Computed values

| formula | space group | functional | result |
|---|---|---|---|
| C₂CoHo | Amm2 | r²SCAN | rms displacement along one axis at 0 K (Ho) 0.031 Å; rms displacement along one axis at 0 K (Co) 0.037 Å; rms displacement along one axis at 0 K (C) 0.053 Å |
| Al₅W | P6₃22 | r²SCAN | rms displacement along one axis at 0 K (W) 0.027 Å; rms displacement along one axis at 0 K (Al) 0.050 Å |
| MgTiNi2Sb2 | I-42d | r²SCAN | rms displacement along one axis at 0 K (Mg) 0.055 Å; rms displacement along one axis at 0 K (Ti) 0.041 Å; rms displacement along one axis at 0 K (Ni) 0.040 Å; rms displacement along one axis at 0 K (Sb) 0.033 Å |
| C₄H₆CuO₆ | P2₁/c | r2SCAN+rVV10 | rms displacement along one axis at 0 K (Cu) 0.049 Å; rms displacement along one axis at 0 K (H) 0.136 Å; rms displacement along one axis at 0 K (C) 0.064 Å; rms displacement along one axis at 0 K (O) 0.067 Å |
| Mo₂Na₂O₇ | Cmce | r²SCAN | rms displacement along one axis at 0 K (Na) 0.069 Å; rms displacement along one axis at 0 K (Mo) 0.037 Å; rms displacement along one axis at 0 K (O) 0.064 Å |
| CsNaO₃Ti | Cmcm | r²SCAN | rms displacement along one axis at 0 K (Cs) 0.043 Å; rms displacement along one axis at 0 K (Na) 0.064 Å; rms displacement along one axis at 0 K (Ti) 0.040 Å; rms displacement along one axis at 0 K (O) 0.061 Å |
| Ba₂CoO₆Ru | C2/m | r2SCAN+U | rms displacement along one axis at 0 K (Ba) 0.037 Å; rms displacement along one axis at 0 K (Co) 0.037 Å; rms displacement along one axis at 0 K (Ru) 0.030 Å; rms displacement along one axis at 0 K (O) 0.057 Å |
| BaO₈PdS₂ | C2/m | r²SCAN | rms displacement along one axis at 0 K (Ba) 0.042 Å; rms displacement along one axis at 0 K (Pd) 0.038 Å; rms displacement along one axis at 0 K (S) 0.046 Å; rms displacement along one axis at 0 K (O) 0.068 Å |